Computed values

* zinc-blende ZnSe (space group F-43m), +1.6% biaxial strain in the (001) plane: Stillinger-Weber (force field) lowest optical phonon at the zone centre (negative if imaginary) 331.3 cm⁻¹
* VNbCP (space group R3m): MACE-MPA-0 (machine-learned potential) lowest optical phonon at the zone centre (negative if imaginary) 153.3 cm⁻¹
* KTaO3 (space group Pm-3m), at 5 GPa: GGA-PBEsol lowest optical phonon at the zone centre (negative if imaginary) 115.4 cm⁻¹
* InGaN2 (space group R3m, #160), +2.4% strain applied along the [0001] axis: GGA-PBEsol lowest optical phonon at the zone centre (negative if imaginary) 103.8 cm⁻¹